Simulation summary

HISS gives Zr2Si (I4/mcm) a unit cell volume (12 atoms) of 230.8 Å³. DFT-LDA predicts that L12 HfPt3 has a unit cell volume (Z = 1) of 61.83 Å³ and a volume per atom of 15.46 Å³. DFT (r2SCAN) gives CaMgSn (Pnma) a unit cell volume of 322.3 Å³ and a number of formula units Z of 4. DFT (r2SCAN) predicts that hexagonal CdTe has a unit cell volume (Z = 2) of 141.4 Å³. DFT (r2SCAN) gives Pu3Pb (Pm-3m) a unit cell volume (4 atoms) of 111.7 Å³. r²SCAN+D3 gives cubic elpasolite Cs2KMnF6 a unit cell volume of 727.6 Å³ and a number of formula units Z of 4. r²SCAN+rVV10 gives BiUTe (P4/nmm) a unit cell volume of 183.3 Å³ and a number of atoms in the cell of 6. DFT (PBEsol) predicts that Pd2AgAuZn (Cmcm) has a unit cell volume of 301.5 Å³ and a number of atoms in the cell of 20. MACE-MPA-0 (machine-learned potential) gives Cs2RuBr5Cl (I4mm) a unit cell volume (18 atoms) of 658.3 Å³. DFT (r2SCAN) gives NiSiSb (P2_1/c) a unit cell volume (12 atoms) of 205.0 Å³. DFT (r2SCAN) predicts that Hf3CoGa3Ge2 (P-62m) has a unit cell volume (Z = 1) of 148.5 Å³ and a volume per atom of 16.50 Å³. DFT (PBEsol) gives Heusler TiCu2In (Fm-3m) a unit cell volume of 232.9 Å³, a number of formula units Z of 4 and a volume per atom of 14.56 Å³. r²SCAN+rVV10 predicts that K3CuO2 (Ibam) has a unit cell volume (Z = 4) of 462.2 Å³. vdW-DF-C09 gives zincblende TiC (F-43m) a unit cell volume of 104.0 Å³ and a number of atoms in the cell of 8. hybrid DFT (HSE06) gives cubic perovskite RbPbCl3 (Pm-3m) a unit cell volume of 183.6 Å³ and a number of formula units Z of 1. hybrid DFT (HSE06) gives Al6PAs5 (R3) a unit cell volume (hexagonal axes) of 807.7 Å³ and a number of atoms in the cell of 36. DFT (PBEsol) gives Lu2NBi (P4/nmm) a unit cell volume of 169.4 Å³, a number of formula units Z of 2 and a volume per atom of 21.18 Å³. DFT (r2SCAN) predicts that Cu2CdGeSe4 (Fmm2) has a unit cell volume of 739.7 Å³ and a number of atoms in the cell of 32. DFT (r2SCAN) gives Pb6SeS3Te2 (C2) a unit cell volume of 717.3 Å³, a number of atoms in the cell of 24 and a volume per atom of 29.89 Å³. PBE+D3(BJ) predicts that Sn2TeS2Se (Cm) has a unit cell volume (12 atoms) of 304.3 Å³. DFT (r2SCAN) gives SnAs2O7 (P2_12_12_1) a unit cell volume (40 atoms) of 606.8 Å³. DFT-LDA predicts that anatase-type SnO2 (I41/amd) has a unit cell volume (Z = 4) of 158.9 Å³ and a volume per atom of 13.24 Å³. DFT (PBEsol) predicts that Ca2W2N5 (C2/m) has a unit cell volume of 258.2 Å³ and a number of atoms in the cell of 18. DFT (r2SCAN) predicts that NaPtIn2 (Cmcm) has a unit cell volume (16 atoms) of 351.7 Å³. r²SCAN+rVV10 predicts that SrEu3O4 (Pm-3m) has a unit cell volume of 129.0 Å³ and a number of formula units Z of 1. DFT-LDA predicts that α-Ge has a unit cell volume of 178.7 Å³ and a number of atoms in the cell of 8. DFT-LDA predicts that CuAu-ordered InGaSb2 has a unit cell volume of 121.3 Å³ and a number of formula units Z of 1. DFT (r2SCAN) predicts that Sr5PdSn4 (P-1) has a unit cell volume (Z = 2) of 674.6 Å³. r²SCAN+rVV10 predicts that AgFeCrF7 (Cmc21) has a unit cell volume (Z = 4) of 535.2 Å³. hybrid DFT (HSE06) gives NbZrN (P4/nmm) a unit cell volume of 88.00 Å³ and a number of atoms in the cell of 6. DFT (r2SCAN) predicts that LiAgCaPbBr6 (R3) has a unit cell volume (hexagonal axes, 30 atoms) of 899.7 Å³. DFT (PBE) gives KLaZr2O6 (Pmm2) a unit cell volume of 145.3 Å³, a number of formula units Z of 1 and a volume per atom of 14.53 Å³.